Calculated properties

Within r²SCAN+rVV10+SOC, the Y-Ni-In compound YNiIn (P-62m) is found to have a volume of the unit cell (9 atoms) of 177.7 Å³.